DFT results

With HISS, we obtain for CoCu2Al4 (C2/m) (+2% biaxial strain in the (001) plane) a near-Fermi-level density of states (DOS, window half-width ≈ 0.2 eV) of 0.284 states/eV per atom, a strain energy per atom of 3.505 meV/atom and an average in-plane normal stress (+ tensile, − compressive) of 1.517 GPa.

With optB88-vdW, we obtain for Ti2TaGeSi5 (No. 5) a near-Fermi-level density of states (DOS, window half-width ≈ 0.2 eV) of 0.317 states/eV per atom.

Calculations on MnGe2 (No. 139) with PBEsol+SOC yield a near-Fermi-level density of states (DOS, window half-width ≈ 0.2 eV) of 0.398 states/eV per atom, a largest single-site spin moment (m_max) of 1.134 μB and a highest atom-resolved orbital moment mL in absolute value of 0.011 μB.

Calculations on Ti4AuZn (No. 123) with mTASK yield a near-Fermi-level density of states (DOS, window half-width ≈ 0.2 eV) of 0.532 states/eV per atom.